Q: What does r²SCAN give for cubic Ba₂FeWO₆ (space group Fm3̄m, No. 225)?
A: The unit cell volume (40 atoms) is 530.0 Å³.

Q: What does r²SCAN give for tetragonal Zr₄TeSe₃ (space group I4mm, No. 107)?
A: The unit cell volume is 367.5 Å³ and the number of formula units Z is 2.

Q: What does SevenNet-0 (machine-learned potential) give for willemite-II Si₃N₄ (space group I4̄3d, No. 220)?
A: The unit cell volume is 272.5 Å³, the number of formula units Z is 4 and the volume per atom is 9.733 Å³.

Q: What does PBE+U give for orthorhombic Rb₂YV₅O₁₅ (space group Cmmm, No. 65)?
A: The unit cell volume is 555.2 Å³, the number of atoms in the cell is 46 and the volume per atom is 12.07 Å³.